compound; symmetry; case; functional; remark; result
Cs3SbTe4; Pnma, orthorhombic; temperature: 300; r2SCAN+rVV10; -; "lattice thermal conductivity along the most conductive direction at 300 K (BTE, r2SCAN) 0.28 W/m·K; directionally averaged lattice thermal conductivity κl at 300 K for a monoisotopic composition (Peierls–Boltzmann equation, r2SCAN) 0.24 W/m·K; Γ_4ph/Γ_total of heat-carrying phonons at 300 K (r2SCAN, BTE) 19.6 %; phonon mean free path at 50% cumulative lattice thermal conductivity at 300 K (BTE, r2SCAN) 7.2 nm; lattice contribution to the thermal conductivity along a at 300 K (Boltzmann transport, r2SCAN functional) 0.24 W/m·K; κph(300 K) parallel to b from the Peierls–Boltzmann equation at the r²SCAN level 0.28 W/m·K"
CuAgB2Se4; I-4, tetragonal; temperature: 300; r2SCAN; -; "lattice thermal conductivity along the most conductive direction at 300 K (BTE, r2SCAN) 1.83 W/m·K; directionally averaged lattice thermal conductivity κl at 300 K for a monoisotopic composition (Peierls–Boltzmann equation, r2SCAN) 1.88 W/m·K; Γ_4ph/Γ_total of heat-carrying phonons at 300 K (r2SCAN, BTE) 12.8 %; phonon mean free path at 50% cumulative lattice thermal conductivity at 300 K (BTE, r2SCAN) 19.8 nm; lattice contribution to the thermal conductivity along a at 300 K (Boltzmann transport, r2SCAN functional) 1.83 W/m·K; κph(300 K) parallel to b from the Peierls–Boltzmann equation at the r²SCAN level 1.83 W/m·K"
PtS (platinum sulfide); P42/m, tetragonal; -; r2SCAN; -; lattice thermal conductivity along the most conductive direction at 300 K (BTE, r2SCAN) 33.16 W/m·K
Ga4As2O9; Pbam; -; r2SCAN; -; lattice thermal conductivity along the most conductive direction at 300 K (BTE, r2SCAN) 6.11 W/m·K
Li2Ga7 intermetallic; R3m, rhombohedral; temperature: 300; r2SCAN; -; "lattice thermal conductivity along the most conductive direction at 300 K (BTE, r2SCAN) 1.35 W/m·K; directionally averaged lattice thermal conductivity κl at 300 K for a monoisotopic composition (Peierls–Boltzmann equation, r2SCAN) 1.33 W/m·K; Γ_4ph/Γ_total of heat-carrying phonons at 300 K (r2SCAN, BTE) 8.2 %; phonon mean free path at 50% cumulative lattice thermal conductivity at 300 K (BTE, r2SCAN) 43.0 nm; lattice contribution to the thermal conductivity along a at 300 K (Boltzmann transport, r2SCAN functional) 1.35 W/m·K; κph(300 K) parallel to b from the Peierls–Boltzmann equation at the r²SCAN level 1.35 W/m·K"
CaCo2SiO6; C2/m; temperature: 300; r2SCAN+rVV10; -; "lattice thermal conductivity along the most conductive direction at 300 K (BTE, r2SCAN) 38.96 W/m·K; directionally averaged lattice thermal conductivity κl at 300 K for a monoisotopic composition (Peierls–Boltzmann equation, r2SCAN) 28.58 W/m·K; Γ_4ph/Γ_total of heat-carrying phonons at 300 K (r2SCAN, BTE) 4.2 %; phonon mean free path at 50% cumulative lattice thermal conductivity at 300 K (BTE, r2SCAN) 38.4 nm; lattice contribution to the thermal conductivity along a at 300 K (Boltzmann transport, r2SCAN functional) 38.94 W/m·K; κph(300 K) parallel to b from the Peierls–Boltzmann equation at the r²SCAN level 36.63 W/m·K"
n = 2 Ruddlesden–Popper Ti2Sr3O7; -; -; r2SCAN; -; lattice thermal conductivity along the most conductive direction at 300 K (BTE, r2SCAN) 5.68 W/m·K
AgCuHgSnS4; I-4; temperature: 300; r2SCAN; without scattering by electrons; "lattice thermal conductivity along the most conductive direction at 300 K (BTE, r2SCAN) 0.80 W/m·K; directionally averaged lattice thermal conductivity κl at 300 K for a monoisotopic composition (Peierls–Boltzmann equation, r2SCAN) 0.79 W/m·K; lattice contribution to the thermal conductivity along a at 300 K (Boltzmann transport, r2SCAN functional) 0.80 W/m·K; κph(300 K) parallel to b from the Peierls–Boltzmann equation at the r²SCAN level 0.80 W/m·K; c-axis lattice thermal conductivity at 300 K from the Boltzmann transport equation with r2SCAN 0.77 W/m·K"
GaAlO3 (gallium aluminum oxide); P63/mmc, hexagonal; temperature: 300, grain: 20; r2SCAN; -; "lattice thermal conductivity along the most conductive direction at 300 K (BTE, r2SCAN) 11.97 W/m·K; directionally averaged lattice thermal conductivity κl at 300 K for a monoisotopic composition (Peierls–Boltzmann equation, r2SCAN) 11.94 W/m·K; Γ_4ph/Γ_total of heat-carrying phonons at 300 K (r2SCAN, BTE) 3.8 %; phonon mean free path at 50% cumulative lattice thermal conductivity at 300 K (BTE, r2SCAN) 14.0 nm; lattice contribution to the thermal conductivity along a at 300 K (Boltzmann transport, r2SCAN functional) 11.83 W/m·K; κph(300 K) parallel to b from the Peierls–Boltzmann equation at the r²SCAN level 11.83 W/m·K"
Mg3K2SiP4; Ibam, orthorhombic; temperature: 300; r2SCAN; -; "lattice thermal conductivity along the most conductive direction at 300 K (BTE, r2SCAN) 2.96 W/m·K; directionally averaged lattice thermal conductivity κl at 300 K for a monoisotopic composition (Peierls–Boltzmann equation, r2SCAN) 2.17 W/m·K; Γ_4ph/Γ_total of heat-carrying phonons at 300 K (r2SCAN, BTE) 19.6 %; phonon mean free path at 50% cumulative lattice thermal conductivity at 300 K (BTE, r2SCAN) 6.3 nm; lattice contribution to the thermal conductivity along a at 300 K (Boltzmann transport, r2SCAN functional) 2.96 W/m·K; κph(300 K) parallel to b from the Peierls–Boltzmann equation at the r²SCAN level 2.53 W/m·K"
AuTa3O8 (gold tantalum oxide); Ibam, orthorhombic; -; r2SCAN; -; lattice thermal conductivity along the most conductive direction at 300 K (BTE, r2SCAN) 2.68 W/m·K